{"compound": "Na3Sn2TaSe6", "space_group": "C2/m", "method": "r2SCAN+rVV10 shifted to the HSE06 gap", "RI at 589 nm (along a)": 1.78, "refractive index along the b axis at 589 nm": 1.89, "n(589 nm, E ⊥ ab)": 3.09}
{"compound": "C14H6CuN7", "space_group": "C2221", "method": "r2SCAN+rVV10 shifted to the HSE06 gap", "RI at 589 nm (along a)": 1.91, "refractive index along the b axis at 589 nm": 1.97, "refractive index at 589 nm for light polarized along c": 1.85}
{"compound": "CsK3Mg2Sn2", "space_group": "Pm", "method": "r2SCAN shifted to the HSE06 gap", "refractive index n at 35° from [100] (λ = 589 nm)": 2.55, "principal index of refraction at λ = 589 nm with vibration direction 49° from c": 4.14, "refractive index along the b axis at 589 nm": 3.85}
{"compound": "Fr3Hg2F9", "space_group": "P-3m1", "method": "r2SCAN shifted to the HSE06 gap", "refractive index at 589 nm (E ⊥ c)": 0.53, "refractive index at 589 nm for light polarized along c": 0.74}
{"compound": "YAl3C3", "space_group": "P6_3/mmc", "method": "r2SCAN shifted to the HSE06 gap", "refractive index at 589 nm (E ⊥ c)": 3.47, "refractive index at 589 nm for light polarized along c": 4.20}
{"compound": "Ba2Cu4Te4O11Cl4", "space_group": "P-1", "method": "r2SCAN shifted to the HSE06 gap", "n(589 nm, E ⊥ ab)": 1.90, "589 nm refractive index along an indicatrix axis inclined at 32° to b": 2.03, "refractive index n at 50° from [100] (λ = 589 nm)": 2.06}
{"compound": "Pb7Bi4Se13", "space_group": "C2/m", "method": "r2SCAN+rVV10 shifted to the HSE06 gap", "principal refractive index at 589 nm (axis nearly normal to the ab plane)": 4.85, "refractive index n at 4° from [100] (λ = 589 nm)": 5.67, "refractive index along the b axis at 589 nm": 5.88}
{"compound": "CsPTeO5", "space_group": "P-1", "method": "r2SCAN shifted to the HSE06 gap", "589 nm refractive index along an indicatrix axis inclined at 42° to b": 1.68, "refractive index n at 19° from [100] (λ = 589 nm)": 1.79, "principal index of refraction at λ = 589 nm with vibration direction 45° from c": 1.83}
{"compound": "Co2PaReO8", "space_group": "Cmmm", "method": "r2SCAN+U shifted to the HSE06 gap", "RI at 589 nm (along a)": 3.02, "refractive index along the b axis at 589 nm": 2.70, "refractive index at 589 nm for light polarized along c": 3.04}
{"compound": "NaCuScCl6", "space_group": "C2", "method": "r2SCAN shifted to the HSE06 gap", "refractive index n at 43° from [100] (λ = 589 nm)": 1.72, "principal index of refraction at λ = 589 nm with vibration direction 46° from c": 1.85, "refractive index along the b axis at 589 nm": 1.88}
{"compound": "Cs4Pd(PO4)2", "space_group": "P-1", "method": "r2SCAN shifted to the HSE06 gap", "refractive index n at 49° from [100] (λ = 589 nm)": 1.62, "principal index of refraction at λ = 589 nm with vibration direction 38° from c": 1.63, "589 nm refractive index along an indicatrix axis inclined at 51° to b": 1.76}
{"compound": "CaBi2O4", "space_group": "Imma", "method": "r2SCAN shifted to the HSE06 gap", "RI at 589 nm (along a)": 2.47, "refractive index along the b axis at 589 nm": 2.59, "refractive index at 589 nm for light polarized along c": 2.58}
{"compound": "MnPF", "space_group": "P-1", "method": "r2SCAN shifted to the HSE06 gap", "principal index of refraction at λ = 589 nm with vibration direction 8° from c": 2.59, "589 nm refractive index along an indicatrix axis inclined at 23° to b": 3.04, "refractive index n at 36° from [100] (λ = 589 nm)": 3.93}
{"compound": "C12H12N4S2", "space_group": "P2_1/c", "method": "r2SCAN+rVV10 shifted to the HSE06 gap", "index of refraction at 589 nm approximately perpendicular to the bc-plane": 1.62, "refractive index along the b axis at 589 nm": 1.95, "principal index of refraction at λ = 589 nm with vibration direction 9° from c": 2.07}
{"compound": "FeV3(PO4)6", "space_group": "R3", "method": "r2SCAN+U shifted to the HSE06 gap", "refractive index at 589 nm (E ⊥ c)": 2.49, "refractive index at 589 nm for light polarized along c": 2.43}
{"compound": "NaAg2PuBr6", "space_group": "R-3", "method": "r2SCAN+rVV10 shifted to the HSE06 gap", "refractive index at 589 nm (E ⊥ c)": 1.90, "refractive index at 589 nm for light polarized along c": 1.88}
{"compound": "ScRuSbO6", "space_group": "P42nm", "method": "r2SCAN shifted to the HSE06 gap", "refractive index at 589 nm (E ⊥ c)": 2.30, "refractive index at 589 nm for light polarized along c": 2.52}
{"compound": "TaOIBrCl", "space_group": "C2/m", "method": "r2SCAN+rVV10 shifted to the HSE06 gap", "principal index of refraction at λ = 589 nm with vibration direction 10° from c": 2.30, "refractive index along the b axis at 589 nm": 2.48, "index of refraction at 589 nm approximately perpendicular to the bc-plane": 2.89}
{"compound": "Ba2Pt3O8", "space_group": "R-3m", "method": "r2SCAN shifted to the HSE06 gap", "refractive index at 589 nm (E ⊥ c)": 2.45, "refractive index at 589 nm for light polarized along c": 2.12}
{"compound": "La2ZnNiO6", "space_group": "R-3", "method": "r2SCAN+U shifted to the HSE06 gap", "refractive index at 589 nm (E ⊥ c)": 3.04, "refractive index at 589 nm for light polarized along c": 2.99}
{"compound": "ZnFe2V3O11", "space_group": "P-1", "method": "r2SCAN+U shifted to the HSE06 gap", "index of refraction at 589 nm approximately perpendicular to the bc-plane": 2.24, "589 nm refractive index along an indicatrix axis inclined at 17° to b": 2.34, "principal index of refraction at λ = 589 nm with vibration direction 14° from c": 2.45}
{"compound": "Ca2Mn2O7", "space_group": "P-1", "method": "r2SCAN+U shifted to the HSE06 gap", "principal index of refraction at λ = 589 nm with vibration direction 22° from c": 2.16, "589 nm refractive index along an indicatrix axis inclined at 12° to b": 2.21, "refractive index n at 43° from [100] (λ = 589 nm)": 2.23}
{"compound": "K2CdGeSe4", "space_group": "I-42m", "method": "r2SCAN+rVV10 shifted to the HSE06 gap", "refractive index at 589 nm (E ⊥ c)": 2.38, "refractive index at 589 nm for light polarized along c": 2.62}
{"compound": "C6H34B20N2O2", "space_group": "P-1", "method": "r2SCAN+rVV10 shifted to the HSE06 gap", "589 nm refractive index along an indicatrix axis inclined at 52° to b": 1.73, "refractive index n at 37° from [100] (λ = 589 nm)": 1.80, "principal index of refraction at λ = 589 nm with vibration direction 42° from c": 1.95}
{"compound": "C16H10N2O3", "space_group": "P-1", "method": "r2SCAN+rVV10 shifted to the HSE06 gap", "589 nm refractive index along an indicatrix axis inclined at 37° to b": 1.75, "refractive index n at 8° from [100] (λ = 589 nm)": 1.86, "principal index of refraction at λ = 589 nm with vibration direction 45° from c": 2.11}
{"compound": "Ca2(O2)Br3", "space_group": "C2/m", "method": "r2SCAN+rVV10 shifted to the HSE06 gap", "refractive index n at 9° from [100] (λ = 589 nm)": 1.78, "principal refractive index at 589 nm (axis nearly normal to the ab plane)": 1.83, "refractive index along the b axis at 589 nm": 1.88}
{"compound": "BiPuCl6", "space_group": "R-3", "method": "r2SCAN+rVV10 shifted to the HSE06 gap", "refractive index at 589 nm (E ⊥ c)": 1.91, "refractive index at 589 nm for light polarized along c": 1.92}
{"compound": "Ca2CrTaO6", "space_group": "P2_1/m", "method": "r2SCAN+U shifted to the HSE06 gap", "refractive index along the b axis at 589 nm": 2.11, "refractive index n at 28° from [100] (λ = 589 nm)": 2.15, "principal index of refraction at λ = 589 nm with vibration direction 28° from c": 2.16}
{"compound": "C5H12CuN2O4", "space_group": "P-1", "method": "r2SCAN+rVV10 shifted to the HSE06 gap", "principal index of refraction at λ = 589 nm with vibration direction 42° from c": 1.62, "principal index of refraction at λ = 589 nm with vibration direction 53° from c": 1.66, "refractive index n at 39° from [100] (λ = 589 nm)": 1.73}
{"compound": "AgCrP2Se6", "space_group": "C2", "method": "r2SCAN+rVV10 shifted to the HSE06 gap", "n(589 nm, E ⊥ ab)": 2.86, "RI at 589 nm (along a)": 3.72, "refractive index along the b axis at 589 nm": 3.78}
{"compound": "Tl3Y2BiSe6", "space_group": "C2/m", "method": "r2SCAN shifted to the HSE06 gap with spin–orbit coupling", "refractive index n at 24° from [100] (λ = 589 nm)": 4.05, "refractive index along the b axis at 589 nm": 4.02, "principal index of refraction at λ = 589 nm with vibration direction 41° from c": 4.05}
{"compound": "huntite-type TbCr3(BO3)4", "method": "r2SCAN+U shifted to the HSE06 gap", "refractive index at 589 nm (E ⊥ c)": 1.94, "refractive index at 589 nm for light polarized along c": 1.86}